At the r2SCAN level, ordered CaAuGa$_{0.5}$Al$_{1.5}$ in Cm, #8 shows a mean atomic volume of 20 Å³/atom.
According to HSE06, Rb$_{2}$AuCl in R3m, #160 has a mean atomic volume of 41 Å³/atom.